Calculations on orthorhombic CuKS4Tb2 (space group Cmcm) (absolute temperature 300 K) with DFT-r2SCAN yield a third-order force as a percentage of the second-order force for classical thermal displacements of 20, a four-phonon percentage of the total scattering rate of heat-carrying phonons of 14 and a coherences' conductivity κC as a percentage of total lattice thermal conductivity of 5. With WC, we obtain for niggliite (PtSn) (+1.6% biaxial strain in (11-20), no Poisson relaxation) a lowest Γ-point phonon frequency excluding acoustic modes (imaginary reported as negative) of 66.61 1/cm. With DFT-HSE06, we obtain for a substitutional F impurity at the O site (F_O) in rhombohedral ordered LiTa0.25Nb0.75O3 (space group R3) (Wyckoff position 9b at (0.01, 0.38, 0.47)) (remark: further charges may be stable) a free-to-bound emission linewidth at 300 K (hole capture in charge state 0) of 0.71 eV. With BLYP, we obtain for hexagonal Ce7Ni3 (space group P6_3mc) a spin moment of cerium of 0.60 μB. Calculations on rhombohedral CP3Se3Y8 (space group R-3m) with DFT-r2SCAN yield a Drude plasma energy ħΩ_p of 3.10 eV, a square root of the mean-square Fermi velocity of 4.65 ×10⁵ m/s, an electrical resistivity times electron MFP of 26.2 ×10⁻¹⁶ Ω m², a ħω_p,min of 2.47 eV, an ωp,max of 3.37 eV and a ρ × λ (best axis) of 22.4 ×10⁻¹⁶ Ω m². With DFT-r2SCAN, we obtain for tetragonal ordered Mg0.5Hg0.5SiAs2 (space group I-4) (absolute temperature 600 K) a phonon frequency below which 50% of the heat is carried for a grain size of 100 nm of 74 1/cm and a phonon frequency below which 90% of the heat is carried for a grain size of 100 nm of 140 1/cm. With DFT-r2SCAN, we obtain for monoclinic AgErO8W2 (space group C2/m) (absolute temperature 600 K) a κL along a in a single 100 nm grain of 1.0 W/m-K, a lattice contribution to the thermal conductivity along b within one grain of size 100 nm of 1.0 W/m-K and an intragranular κ_lat along the c axis (grain size 100 nm) of 1.1 W/m-K. With DFT-r2SCAN, we obtain for K4TlPu3O12 (space group Fmmm) an E_form of -2.4 eV atom⁻¹. With DFT-r2SCAN, we obtain for the Bi 4f photoelectron line of trigonal As2Bi4Se3 (space group P-3m1) (reference: bismuth, in space group 166) an EB measured from E_VBM of 157.35 eV, a XPS binding energy shift of 0.35 eV, an initial-state contribution to the binding energy shift of 0.28 eV and a final-state contribution to the core-level shift of 0.07 eV. With r2SCAN+rVV10, we obtain for orthorhombic Ag2BaCl6 (space group Immm) a colour parameter L* of 53, a CIELAB a* of -6, a CIE b* of 14 and a chroma C* of 15. With DFT-PBEsol, we obtain for hexagonal ordered Hg0.5Zn0.5S (space group P6_3mc) an average electron effective mass of 0.06 m_0. With LAK, we obtain for pyrite-type N2Si a calculated largest gap near EF of 6.154 eV and a calculated gap between the highest occupied and lowest unoccupied levels of 6.154 eV.